Simulation summary

Compound & Space group & System & Theory & Result \\
\hline
tetragonal LiBTe$_{2}$ & I$\bar{4}$2d, #122 & - & r2SCAN+rVV10 & mass density 4.89 g/cm³; ΔE vs. competing phases 176 meV/atom; cohesive energy 3.50 eV atom⁻¹ \\
hexagonal tantalum(III) nitride(10$\bar{1}$0) slab & P$\bar{6}$2m, #189 & 16.3 Å film & PBE & DOS within ~0.2 eV of E$_{F}$ 0.226 states/eV per atom \\
tetragonal Mn$_{3}$GaH & P4mm, #99 & - & r2SCAN & mass density 6.97 g/cm³; ΔE vs. competing phases -38 meV/atom; cohesive energy 3.14 eV atom⁻¹; density of states at the Fermi energy 0.46 per eV per atom \\
InGaTe$_{2}$ & - & ultrathin sheet, two layers, turned 180°, Te over a hollow & PBEsol+D3 & bilayer E$_{bind}$ per unit area 0.339 J m-2 \\
orthorhombic LiSrCuO$_{3}$ & Amm2, #38 & - & r2SCAN+rVV10 & mass density 4.53 g/cm³; cohesive energy 4.50 eV atom⁻¹; density of states at the Fermi energy 0.336 per eV per atom \\
tetragonal HgZn$_{2}$SSe$_{2}$ & I$\bar{4}$m2, #119 & - & PBEsol & C$_{13}$ 54.81 GPa; C$_{33}$ 84.31 GPa; C$_{44}$ 31.84 GPa; Poisson's ratio (Hill) 0.337; aggregate compressional wave velocity V$_{P}$ 3.920 km/s; speed of sound (shear waves, polycrystal) 1.942 km/s \\
NiPtO4 & P2/m & sheet, 1 layer & rev-vdW-DF2 & cleavage energy E$_{cl}$ 0.3 J m-2 \\
trigonal SnSi$_{2}$ & P3m1, #156 & - & PBE0 & theoretical E$_{g}$^dir 1.376 eV \\
hexagonal La$_{2}$Hg$_{3}$Cd & P6/mmm, #191 & - & r2SCAN & net spin moment 0.1 μ_B/atom \\
Cs2TeO3 & P63 & - & PBE & mass density 4.34 g/cm³; cohesive energy 3.66 eV atom⁻¹ \\
LaHSe & P63/mmc & - & r2SCAN & theoretical electronic band gap 2.5 eV \\
monoclinic CuMn$_{2}$F$_{6}$ & C2, #5 & - & r2SCAN & theoretical direct band gap 0.37 eV \\